Calculations on TaMoSe₄ (#8) with MS2 yield a N(EF) of 0.509 states/eV per atom.
Calculations on Mo₂Co₃Pd₃ (#47) with PBEsol yield a N(EF) of 1.228 states/eV per atom, an electron spin polarization in an energy window around EF of 21.19 % and a maximum local spin moment of 0.680 μB.
Calculations on an atomically thin sheet of ScSbSTe₂ (#160) (2 ML) with PBEsol yield a N(EF) of 0.223 states/eV per atom.
Calculations on Pb₂HfNbO₆ (#123) (uniaxial [001] strain of +1%) with PBEsol yield a N(EF) of 0.401 states/eV per atom, an E_strain of 1.025 meV/atom and a uniaxial normal stress (compression negative) of 2.686 GPa.